DFT results

SCAN gives rhombohedral CdMnTe2 (R3m) (at 1.5 GPa) (remark: doubtful: it includes the strain energy of another functional's geometry) an enthalpy relative to the P3m1 structure of -4.92 meV/atom.